Computed values

Formula & Space group & Case & Theory & Direction-averaged surface stress (tensile positive) [N/m] \\
\hline
(010)-oriented Hf₄AlSi₄ surface & C2/m, monoclinic & outermost layer Hf₄AlSi₄, subsurface Hf₄AlSi₄ & DFT-r2SCAN & 2.5 \\
(101)-oriented Sr₄Ca₃Mg surface & P4/mmm, tetragonal & outermost layer half a layer of Mg, subsurface Sr & DFT-r2SCAN & 0.3 \\
(211)-oriented Ca surface & Im3̄m, cubic & outermost layer half a layer of Ca, subsurface Ca & DFT-r2SCAN & -0.1 \\